DFT results

- Dy₃Mg₁₃ (space group Pm-3m, cubic): r²SCAN mean linear thermal expansion at 300 K in the full quasi-harmonic approximation by r2SCAN 19.9 10⁻⁶/K, share of the positive part of the expansion at 300 K that modes with a negative Grüneisen parameter cancel, by r2SCAN 0.00 %